DFT results

Fe(NO3)3·5H2O in P-1 / r2SCAN+U+rVV10 shifted to the HSE06 gap / lowest photon energy with direct absorption coefficient α_dir ≥ 1 μm⁻¹ 3.41 eV / calculated absorption edge offset above E_g 0.03 eV / lowest photon energy with direct absorption coefficient α_dir ≥ 10 μm⁻¹ 4.81 eV / direct-transition absorption coefficient α(589 nm) 0.00 per μm / ideal solar conversion efficiency of a 0.5 micron thick PV cell without phonon-assisted absorption 1.1 %
C4H2N2O2STl2 in P21/c / r2SCAN+rVV10 shifted to the HSE06 gap / lowest photon energy with direct absorption coefficient α_dir ≥ 1 μm⁻¹ 3.72 eV / calculated absorption edge offset above E_g 0.50 eV / lowest photon energy with direct absorption coefficient α_dir ≥ 10 μm⁻¹ 3.85 eV / direct-transition absorption coefficient α(589 nm) 0.00 per μm / ideal solar conversion efficiency of a 0.5 micron thick PV cell without phonon-assisted absorption 0.6 %
orthorhombic SnCs2O2 in P2_12_12_1 / r2SCAN+rVV10 shifted to the HSE06 gap / lowest photon energy with direct absorption coefficient α_dir ≥ 1 μm⁻¹ 2.88 eV / calculated absorption edge offset above E_g 0.01 eV / lowest photon energy with direct absorption coefficient α_dir ≥ 10 μm⁻¹ 3.17 eV / direct-transition absorption coefficient α(589 nm) 0.00 per μm / ideal solar conversion efficiency of a 0.5 micron thick PV cell without phonon-assisted absorption 6.0 %
triclinic C13H11FeNO in P-1 / r2SCAN+rVV10 shifted to the HSE06 gap / lowest photon energy with direct absorption coefficient α_dir ≥ 1 μm⁻¹ 4.21 eV / calculated absorption edge offset above E_g 0.01 eV / lowest photon energy with direct absorption coefficient α_dir ≥ 10 μm⁻¹ 4.29 eV / direct-transition absorption coefficient α(589 nm) 0.00 per μm / ideal solar conversion efficiency of a 0.5 micron thick PV cell without phonon-assisted absorption 0.0 %
rhombohedral C9H12F9OP in R3c / r2SCAN+rVV10 shifted to the HSE06 gap / lowest photon energy with direct absorption coefficient α_dir ≥ 1 μm⁻¹ 7.84 eV / calculated absorption edge offset above E_g 0.38 eV / lowest photon energy with direct absorption coefficient α_dir ≥ 10 μm⁻¹ 9.20 eV / direct-transition absorption coefficient α(589 nm) 0.00 per μm / ideal solar conversion efficiency of a 0.5 micron thick PV cell without phonon-assisted absorption 0.0 %
triclinic ordered Hf0.25Zr0.75O2 in P-1 / r2SCAN shifted to the HSE06 gap / lowest photon energy with direct absorption coefficient α_dir ≥ 1 μm⁻¹ 5.36 eV / calculated absorption edge offset above E_g 0.07 eV / lowest photon energy with direct absorption coefficient α_dir ≥ 10 μm⁻¹ 6.12 eV / direct-transition absorption coefficient α(589 nm) 0.00 per μm / ideal solar conversion efficiency of a 0.5 micron thick PV cell without phonon-assisted absorption 0.0 %
monoclinic Mn2LiF7 in C2/c / r2SCAN+U shifted to the HSE06 gap / lowest photon energy with direct absorption coefficient α_dir ≥ 1 μm⁻¹ 3.39 eV / calculated absorption edge offset above E_g 0.06 eV / lowest photon energy with direct absorption coefficient α_dir ≥ 10 μm⁻¹ 3.81 eV / direct-transition absorption coefficient α(589 nm) 0.00 per μm / ideal solar conversion efficiency of a 0.5 micron thick PV cell without phonon-assisted absorption 1.7 %
monoclinic InNaRbCl3 in P2_1/m / r2SCAN+rVV10 shifted to the HSE06 gap / lowest photon energy with direct absorption coefficient α_dir ≥ 1 μm⁻¹ 4.27 eV / calculated absorption edge offset above E_g 0.21 eV / lowest photon energy with direct absorption coefficient α_dir ≥ 10 μm⁻¹ 4.41 eV / direct-transition absorption coefficient α(589 nm) 0.00 per μm / ideal solar conversion efficiency of a 0.5 micron thick PV cell without phonon-assisted absorption 0.0 %
rhombohedral strontium hexafluorogermanate in R-3m / r2SCAN shifted to the HSE06 gap / lowest photon energy with direct absorption coefficient α_dir ≥ 1 μm⁻¹ 9.01 eV / calculated absorption edge offset above E_g 0.66 eV / lowest photon energy with direct absorption coefficient α_dir ≥ 10 μm⁻¹ 9.55 eV / direct-transition absorption coefficient α(589 nm) 0.00 per μm / ideal solar conversion efficiency of a 0.5 micron thick PV cell without phonon-assisted absorption 0.0 %
TlSrBr2Cl in Cmcm / r2SCAN+rVV10 shifted to the HSE06 gap / lowest photon energy with direct absorption coefficient α_dir ≥ 1 μm⁻¹ 4.98 eV / calculated absorption edge offset above E_g 0.41 eV / lowest photon energy with direct absorption coefficient α_dir ≥ 10 μm⁻¹ 5.44 eV / direct-transition absorption coefficient α(589 nm) 0.00 per μm / ideal solar conversion efficiency of a 0.5 micron thick PV cell without phonon-assisted absorption 0.0 %
orthorhombic YTeO6N in Cmce / r2SCAN+rVV10 shifted to the HSE06 gap / lowest photon energy with direct absorption coefficient α_dir ≥ 1 μm⁻¹ 4.40 eV / calculated absorption edge offset above E_g 0.19 eV / lowest photon energy with direct absorption coefficient α_dir ≥ 10 μm⁻¹ 4.48 eV / direct-transition absorption coefficient α(589 nm) 0.00 per μm / ideal solar conversion efficiency of a 0.5 micron thick PV cell without phonon-assisted absorption 0.0 %
trigonal PbB2O3F2 in P31m / r2SCAN shifted to the HSE06 gap + SOC / lowest photon energy with direct absorption coefficient α_dir ≥ 1 μm⁻¹ 6.24 eV / calculated absorption edge offset above E_g 0.17 eV / lowest photon energy with direct absorption coefficient α_dir ≥ 10 μm⁻¹ 6.26 eV / direct-transition absorption coefficient α(589 nm) 0.00 per μm / ideal solar conversion efficiency of a 0.5 micron thick PV cell without phonon-assisted absorption 0.0 %
triclinic C13H8AgF3N2O3S2 in P-1 / r2SCAN+rVV10 shifted to the HSE06 gap / lowest photon energy with direct absorption coefficient α_dir ≥ 1 μm⁻¹ 3.45 eV / calculated absorption edge offset above E_g 0.04 eV / lowest photon energy with direct absorption coefficient α_dir ≥ 10 μm⁻¹ 3.70 eV / direct-transition absorption coefficient α(589 nm) 0.00 per μm / ideal solar conversion efficiency of a 0.5 micron thick PV cell without phonon-assisted absorption 1.0 %
Cs4(HSeO4)(HSO4)3 in P1 / r2SCAN shifted to the HSE06 gap / lowest photon energy with direct absorption coefficient α_dir ≥ 1 μm⁻¹ 6.94 eV / calculated absorption edge offset above E_g 0.63 eV / lowest photon energy with direct absorption coefficient α_dir ≥ 10 μm⁻¹ 8.01 eV / direct-transition absorption coefficient α(589 nm) 0.00 per μm / ideal solar conversion efficiency of a 0.5 micron thick PV cell without phonon-assisted absorption 0.0 %
trigonal Ta4Ca5O15 in P-3c1 / r2SCAN shifted to the HSE06 gap / lowest photon energy with direct absorption coefficient α_dir ≥ 1 μm⁻¹ 5.38 eV / calculated absorption edge offset above E_g 0.12 eV / lowest photon energy with direct absorption coefficient α_dir ≥ 10 μm⁻¹ 5.61 eV / direct-transition absorption coefficient α(589 nm) 0.00 per μm / ideal solar conversion efficiency of a 0.5 micron thick PV cell without phonon-assisted absorption 0.0 %
Ba3InCmS6 in R-3c / r2SCAN+rVV10 shifted to the HSE06 gap / lowest photon energy with direct absorption coefficient α_dir ≥ 1 μm⁻¹ 3.52 eV / calculated absorption edge offset above E_g 0.14 eV / lowest photon energy with direct absorption coefficient α_dir ≥ 10 μm⁻¹ 3.78 eV / direct-transition absorption coefficient α(589 nm) 0.00 per μm / ideal solar conversion efficiency of a 0.5 micron thick PV cell without phonon-assisted absorption 1.2 %